DFT results

| Crystal | Symmetry | Theory | Permittivity at 633 nm (ε1) | Permittivity at 633 nm (ε2) |
|---|---|---|---|---|
| La$_{6}$Te$_{3}$SeS$_{2}$ | C2/m | r2SCAN+rVV10 | -0.74 | 2.9 |